With r²SCAN+rVV10, we obtain for Au3Ga2Te4 in C2/c a DOS at E_F of 0.14 per eV per atom. Calculations on La8SiAs5 in I-4 with r²SCAN+rVV10 yield a DOS at E_F of 1.03 per eV per atom. With r2SCAN, we obtain for orthorhombic PdTa₂ in Fmmm, #69 a DOS at E_F of 0.74 per eV per atom. With r2SCAN, we obtain for Y2MnPt3Al4 in P-4m2 a DOS at E_F of 0.52 per eV per atom. With r2SCAN, we obtain for orthorhombic Ag₂AlMg₈ in Imm2, #44 a DOS at E_F of 0.31 per eV per atom. With r2SCAN, we obtain for tetragonal CaPt₂Sc in P4/mmm, #123 a DOS at E_F of 0.44 per eV per atom. With r2SCAN, we obtain for BaSrCa in Fmm2 a DOS at E_F of 1.20 per eV per atom. Calculations on RhPt3 in I4/mmm with r2SCAN yield a DOS at E_F of 1.27 per eV per atom. Calculations on hexagonal Ga₃Hf₂Mn in P6₃/mmc, #194 with r2SCAN yield a DOS at E_F of 0.45 per eV per atom. Calculations on rhombohedral Fr₂O₁₂Te₃U in R3̄m, #166 with r2SCAN yield a DOS at E_F of 0.093 per eV per atom. Calculations on cubic CaNi₄Sn in F4̄3m, #216 with r2SCAN yield a DOS at E_F of 0.81 per eV per atom. Calculations on hexagonal Fe₃NiZr₂ in P6₃/mmc, #194 with r2SCAN yield a DOS at E_F of 0.61 per eV per atom. With r2SCAN, we obtain for orthorhombic In₄Pt₄Sr₃ in Immm, #71 a DOS at E_F of 0.43 per eV per atom. With r2SCAN, we obtain for Ca3Pt2In in Immm a DOS at E_F of 0.59 per eV per atom. Calculations on orthorhombic AgCo₂La₆ in Immm, #71 with r2SCAN yield a DOS at E_F of 0.79 per eV per atom. With r2SCAN, we obtain for hexagonal Fe₆Ge₆Zr in P6/mmm, #191 a DOS at E_F of 0.19 per eV per atom. With r2SCAN, we obtain for tetragonal Ba₂Si₃SnZn₄ in P4̄m2, #115 a DOS at E_F of 0.15 per eV per atom. Calculations on LaMnRuGe2 in I-4m2 with r2SCAN yield a DOS at E_F of 0.33 per eV per atom. With r2SCAN, we obtain for orthorhombic HfIr₃Mg₂ in Cmmm, #65 a DOS at E_F of 0.26 per eV per atom. Calculations on monoclinic AgHfRbSSeTe in P2₁/m, #11 with r²SCAN+rVV10 yield a DOS at E_F of 0.056 per eV per atom. With r2SCAN, we obtain for orthorhombic MnPt₂Sc in Pmmm, #47 a DOS at E_F of 0.33 per eV per atom. With r2SCAN, we obtain for CaIn2Ga in P4/mmm a DOS at E_F of 0.39 per eV per atom. Calculations on cubic PdScYZn in F4̄3m, #216 with r2SCAN yield a DOS at E_F of 0.56 per eV per atom. With r2SCAN, we obtain for cubic Hf₃NTa₃ in Fd3̄m, #227 a DOS at E_F of 0.89 per eV per atom.